First-principles data

FeGaAl (space group Pmmm) by r2SCAN => B0 110 GPa
Zr5Sn4 (space group P63/mcm) by LDA => B0 122 GPa
Pt3HfSc2 (space group Immm, No. 71) by r2SCAN => B0 154 GPa
Ta2CSi (space group Pmn21) by PBEsol => B0 204 GPa